Q: What does r2SCAN give for SbOF3 (P212121) (at 600 K)?
A: The lattice thermal conductivity within one 100 nm grain (a) is 1.0 W/(m K), the lattice thermal conductivity within one 100 nm grain (b) is 0.95 W/(m K) and the lattice thermal conductivity within one 100 nm grain (c) is 1.1 W/(m K).

Q: What does r2SCAN give for Ba₂O₇Si₂Zn (C2/c, no. 15) (T = 300 K)?
A: The lattice thermal conductivity within one 100 nm grain (a) is 2.6 W/(m K), the lattice thermal conductivity within one 100 nm grain (b) is 1.7 W/(m K) and the lattice thermal conductivity within one 100 nm grain (c) is 2.7 W/(m K).

Task: estimate the r2SCAN+rVV10 result for CuDy₂RbSe₄ (Cmcm, no. 63) (T = 300 K).
Answer: lattice thermal conductivity within one 100 nm grain (a) 2.5 W/(m K), lattice thermal conductivity within one 100 nm grain (b) 1.1 W/(m K) and lattice thermal conductivity within one 100 nm grain (c) 1.2 W/(m K)

Task: estimate the r2SCAN result for Cd₂P₄SiSn (I-4, no. 82) (T = 300 K).
Answer: lattice thermal conductivity within one 100 nm grain (a) 3.7 W/(m K), lattice thermal conductivity within one 100 nm grain (b) 3.7 W/(m K) and lattice thermal conductivity within one 100 nm grain (c) 3.1 W/(m K)

Task: estimate the r2SCAN result for LaO₂SeY (P2₁/m, no. 11) (T = 600 K).
Answer: lattice thermal conductivity within one 100 nm grain (a) 1.4 W/(m K), lattice thermal conductivity within one 100 nm grain (b) 3.6 W/(m K) and lattice thermal conductivity within one 100 nm grain (c) 2.1 W/(m K)

Q: What does r2SCAN give for Sc2TiO5 (Cmcm) (at 600 K)?
A: The lattice thermal conductivity within one 100 nm grain (a) is 4.0 W/(m K), the lattice thermal conductivity within one 100 nm grain (b) is 3.4 W/(m K) and the lattice thermal conductivity within one 100 nm grain (c) is 3.8 W/(m K).

Task: estimate the r2SCAN+rVV10 result for BBa₂Cl₁₇Zr₆ (I4/m, no. 87) (T = 300 K).
Answer: lattice thermal conductivity within one 100 nm grain (a) 0.51 W/(m K), lattice thermal conductivity within one 100 nm grain (b) 0.51 W/(m K) and lattice thermal conductivity within one 100 nm grain (c) 0.69 W/(m K)

Q: What does r2SCAN give for mullite-type AlBO₄Pb (T = 300 K)?
A: The lattice thermal conductivity within one 100 nm grain (a) is 2.8 W/(m K), the lattice thermal conductivity within one 100 nm grain (b) is 4.7 W/(m K) and the lattice thermal conductivity within one 100 nm grain (c) is 3.2 W/(m K).

Task: estimate the r2SCAN result for HfMgN₂ (I4₁/amd, no. 141) (T = 300 K).
Answer: lattice thermal conductivity within one 100 nm grain (a) 6.4 W/(m K), lattice thermal conductivity within one 100 nm grain (b) 6.4 W/(m K) and lattice thermal conductivity within one 100 nm grain (c) 5.4 W/(m K)

Task: estimate the r2SCAN result for GeHg₂P₄Si (I-4, no. 82) (T = 300 K).
Answer: lattice thermal conductivity within one 100 nm grain (a) 1.4 W/(m K), lattice thermal conductivity within one 100 nm grain (b) 1.4 W/(m K) and lattice thermal conductivity within one 100 nm grain (c) 1.2 W/(m K)

Task: estimate the r2SCAN result for double perovskite O₆SbSr₂Yb (T = 300 K).
Answer: lattice thermal conductivity within one 100 nm grain (a) 2.6 W/(m K), lattice thermal conductivity within one 100 nm grain (b) 2.5 W/(m K) and lattice thermal conductivity within one 100 nm grain (c) 2.5 W/(m K)

Task: estimate the r2SCAN+U result for AgCoF₆Rh (P312, no. 149) (T = 600 K).
Answer: lattice thermal conductivity within one 100 nm grain (a) 1.3 W/(m K), lattice thermal conductivity within one 100 nm grain (b) 1.3 W/(m K) and lattice thermal conductivity within one 100 nm grain (c) 0.58 W/(m K)

Task: estimate the r2SCAN result for CaH4C4O6 (C2221) (at 300 K).
Answer: lattice thermal conductivity within one 100 nm grain (c) 1.3 W/(m K)

Q: What does r2SCAN+rVV10 give for Ba₄In₂S₅Se₂ (P4/mbm, no. 127) (T = 300 K)?
A: The lattice thermal conductivity within one 100 nm grain (a) is 1.1 W/(m K), the lattice thermal conductivity within one 100 nm grain (b) is 1.1 W/(m K) and the lattice thermal conductivity within one 100 nm grain (c) is 0.99 W/(m K).

Q: What does r2SCAN+U give for HfO₄V (C2/m, no. 12) (T = 300 K)?
A: The lattice thermal conductivity within one 100 nm grain (a) is 4.3 W/(m K), the lattice thermal conductivity within one 100 nm grain (b) is 6.6 W/(m K) and the lattice thermal conductivity within one 100 nm grain (c) is 3.6 W/(m K).

Task: estimate the r2SCAN+rVV10 result for HfSSe (P3m1, no. 156) (T = 600 K).
Answer: lattice thermal conductivity within one 100 nm grain (a) 4.4 W/(m K), lattice thermal conductivity within one 100 nm grain (b) 4.4 W/(m K) and lattice thermal conductivity within one 100 nm grain (c) 0.63 W/(m K)

Task: estimate the r2SCAN+U result for K2NiF4-type MnO₄Sr₂ (T = 300 K).
Answer: lattice thermal conductivity within one 100 nm grain (a) 7.9 W/(m K), lattice thermal conductivity within one 100 nm grain (b) 7.9 W/(m K) and lattice thermal conductivity within one 100 nm grain (c) 4.3 W/(m K)

Task: estimate the r2SCAN+U result for B₇Co₃IO₁₃ (R3c, no. 161) (T = 600 K).
Answer: lattice thermal conductivity within one 100 nm grain (a) 2.9 W/(m K), lattice thermal conductivity within one 100 nm grain (b) 2.9 W/(m K) and lattice thermal conductivity within one 100 nm grain (c) 3.2 W/(m K)

Q: What does r2SCAN give for potassium aurate (Pmmm, no. 47) (T = 300 K)?
A: The lattice thermal conductivity within one 100 nm grain (a) is 22 W/(m K), the lattice thermal conductivity within one 100 nm grain (b) is 1.8 W/(m K) and the lattice thermal conductivity within one 100 nm grain (c) is 1.9 W/(m K).

Q: What does r2SCAN+rVV10 give for MnNb₂S₆ (C2/m, no. 12) (T = 300 K)?
A: The lattice thermal conductivity within one 100 nm grain (a) is 1.2 W/(m K), the lattice thermal conductivity within one 100 nm grain (b) is 17 W/(m K) and the lattice thermal conductivity within one 100 nm grain (c) is 5.9 W/(m K).

Task: estimate the r2SCAN+U result for Mg2VO3 (P-3m1) (at 600 K).
Answer: lattice thermal conductivity within one 100 nm grain (a) 12 W/(m K), lattice thermal conductivity within one 100 nm grain (b) 12 W/(m K) and lattice thermal conductivity within one 100 nm grain (c) 7.4 W/(m K)

Q: What does r2SCAN+U give for CuMnO₈P₂ (P2₁/m, no. 11) (T = 300 K)?
A: The lattice thermal conductivity within one 100 nm grain (a) is 1.2 W/(m K), the lattice thermal conductivity within one 100 nm grain (b) is 4.0 W/(m K) and the lattice thermal conductivity within one 100 nm grain (c) is 2.7 W/(m K).

Q: What does r2SCAN give for Ba2ZnGe2OS6 (P-421m) (at 300 K)?
A: The lattice thermal conductivity within one 100 nm grain (a) is 1.3 W/(m K), the lattice thermal conductivity within one 100 nm grain (b) is 1.3 W/(m K) and the lattice thermal conductivity within one 100 nm grain (c) is 1.3 W/(m K).

Task: estimate the r2SCAN+rVV10 result for scandium(III) telluride (P2₁/m, no. 11) (T = 300 K).
Answer: lattice thermal conductivity within one 100 nm grain (a) 1.5 W/(m K), lattice thermal conductivity within one 100 nm grain (b) 3.3 W/(m K) and lattice thermal conductivity within one 100 nm grain (c) 1.4 W/(m K)

Task: estimate the r2SCAN result for Ca₂F₈Si (C2/m, no. 12) (T = 300 K).
Answer: lattice thermal conductivity within one 100 nm grain (a) 3.1 W/(m K), lattice thermal conductivity within one 100 nm grain (b) 2.9 W/(m K) and lattice thermal conductivity within one 100 nm grain (c) 4.4 W/(m K)

Task: estimate the r2SCAN result for MgIn2O4 (P4122) (at 300 K).
Answer: lattice thermal conductivity within one 100 nm grain (a) 5.4 W/(m K), lattice thermal conductivity within one 100 nm grain (b) 5.4 W/(m K) and lattice thermal conductivity within one 100 nm grain (c) 5.8 W/(m K)

Task: estimate the r2SCAN+U result for CoHfLa₂O₆ (P2₁/c, no. 14) (T = 300 K).
Answer: lattice thermal conductivity within one 100 nm grain (a) 2.8 W/(m K), lattice thermal conductivity within one 100 nm grain (b) 2.3 W/(m K) and lattice thermal conductivity within one 100 nm grain (c) 2.7 W/(m K)

Q: What does r2SCAN give for CuAlSeS (Cc) (at 600 K)?
A: The lattice thermal conductivity within one 100 nm grain (a) is 1.5 W/(m K), the lattice thermal conductivity within one 100 nm grain (b) is 1.4 W/(m K) and the lattice thermal conductivity within one 100 nm grain (c) is 1.6 W/(m K).

Task: estimate the r2SCAN result for NaCaAsO4 (Pnma) (at 300 K).
Answer: lattice thermal conductivity within one 100 nm grain (a) 2.4 W/(m K), lattice thermal conductivity within one 100 nm grain (b) 3.1 W/(m K) and lattice thermal conductivity within one 100 nm grain (c) 2.9 W/(m K)

Q: What does r2SCAN give for Li₂NbO₄Ta (P-6m2, no. 187) (T = 600 K)?
A: The lattice thermal conductivity within one 100 nm grain (a) is 10 W/(m K), the lattice thermal conductivity within one 100 nm grain (b) is 10 W/(m K) and the lattice thermal conductivity within one 100 nm grain (c) is 1.3 W/(m K).

Q: What does r2SCAN+rVV10 give for gallium(III) telluride (Cc, no. 9) (T = 300 K)?
A: The lattice thermal conductivity within one 100 nm grain (a) is 2.1 W/(m K), the lattice thermal conductivity within one 100 nm grain (b) is 1.5 W/(m K) and the lattice thermal conductivity within one 100 nm grain (c) is 2.3 W/(m K).

Q: What does r2SCAN give for As₂CaMn₂ (P-3m1, no. 164) (T = 300 K)?
A: The lattice thermal conductivity within one 100 nm grain (a) is 5.3 W/(m K), the lattice thermal conductivity within one 100 nm grain (b) is 5.3 W/(m K) and the lattice thermal conductivity within one 100 nm grain (c) is 3.4 W/(m K).